DFT results

disodium oxide (space group Fm3̄m) by PBEsol → unit-cell volume 169.1 Å³, number of formula units Z 4
Sc₂Al₃InN₆ (space group Cm) by PBE → volume of the unit cell 249.5 Å³, number of atoms in the cell 24
YNiNS (space group R3̄m) by r2SCAN+D3(BJ) → cell volume V (hexagonal axes) 394.5 Å³, number of atoms in the cell 24
MoFe₂Al (space group I4/mmm) by SevenNet-l3i5 (machine-learned potential) (remark: doubtful) → unit cell volume (Z = 2) 100.3 Å³, volume per atom 12.54 Å³
Pb4CdSnS6 (space group P-3m1) by PBEsol → volume of the unit cell 291.4 Å³, number of formula units Z 1
ordered In₀.₆Ga₀.₄P (space group I4̄m2) by PET-OMAD-S (machine-learned potential) → cell volume V (20 atoms) 464.2 Å³
HfCuSn (space group P6₃mc) by optB88-vdW → unit cell volume (6 atoms) 112.5 Å³
Os₂CrGe (space group Fm3̄m) by r2SCAN → cell volume V (16 atoms) 216.2 Å³
LiAlSi₂N₄ (space group Cmc2₁) by r2SCAN → cell volume V 306.2 Å³, number of formula units Z 4, volume per atom 9.570 Å³
Hf₄SiC₂As (space group P6̄m2) by HSE06 → conventional cell volume 125.1 Å³, number of atoms in the cell 8
ZrWSi (space group P6̄2m) by PBEsol → cell volume 148.0 Å³, number of formula units Z 3
Hf₃TaB₄ (space group Pm) by r2SCAN → unit cell volume (Z = 1) 99.52 Å³
Sr₃ZnSb₂O₉ (space group P3̄m1) by r2SCANh → unit cell volume (Z = 1) 190.7 Å³
Ta₃W₅ (space group Pmmm) by r2SCAN → volume of the conventional unit cell 132.8 Å³, number of formula units Z 1
Mn₃As (space group Cmcm) by MACE-MPA-0 (machine-learned potential) (remark: not the ground state) → volume of the unit cell 204.2 Å³, number of formula units Z 4, volume per atom 12.76 Å³
Pt2Mo-type VNi₂ by r2SCAN+rVV10 → conventional cell volume (Z = 2) 66.00 Å³
InGaPSb (space group R3m) by MACE-MPA-0 (machine-learned potential) → conventional cell volume (hexagonal axes) 343.9 Å³, number of formula units Z 3
TaNiSi (space group F4̄3m) by PBE → conventional cell volume 182.1 Å³, number of formula units Z 4
ordered Cd₀.₇₅Zn₀.₂₅Te (space group C2/m) by r2SCAN → unit-cell volume 442.5 Å³, number of atoms in the cell 16
EuGeSi (space group P3̄m1) by r2SCAN → unit cell volume 134.0 Å³, number of atoms in the cell 6
LaAg₄Zn₄In₄ (space group I4/mcm) by r2SCAN → unit cell volume 1051 Å³, number of formula units Z 4, volume per atom 20.21 Å³
Sr₂HfNbO₆ (space group I4/m) by PBE → cell volume 274.3 Å³, number of atoms in the cell 20, volume per atom 13.71 Å³
LiCrB₂O₅(OH) (space group P1̄) by r2SCAN+U → unit cell volume 166.1 Å³, number of formula units Z 2
TlSr₂O₃Cl (space group P6̄m2) by r2SCAN → cell volume V 138.9 Å³, number of formula units Z 1
Ca₃MgCdSb₂Te₂ (space group R3m) by r2SCAN+rVV10 → unit-cell volume (hexagonal axes, 27 atoms) 808.9 Å³, volume per atom 29.96 Å³
pentatitanium trisilicide (space group P6₃/mcm) by PET-MAD-S 1.6 (machine-learned potential) → cell volume 246.3 Å³, number of formula units Z 2
Cu₅MoO₄ (space group P2₁/c) by r2SCAN → volume of the unit cell (80 atoms) 960.0 Å³
Cu2HgPbSe2Te2 (space group Fmm2) by PBEsol → cell volume (32 atoms) 881.5 Å³, volume per atom 27.55 Å³
RbNaMn₂O₄ (space group Pmmn) by r2SCAN+rVV10 → unit cell volume 198.6 Å³, number of formula units Z 2, volume per atom 12.41 Å³
C₇H₆O₃S (space group P2₁/c) by r2SCAN+rVV10 → unit-cell volume (68 atoms) 662.3 Å³
RuAl₅ (space group I4/mcm) by r2SCAN → conventional cell volume (24 atoms) 396.6 Å³
cubic PTO by PBE → unit-cell volume (Z = 1) 62.40 Å³, volume per atom 12.48 Å³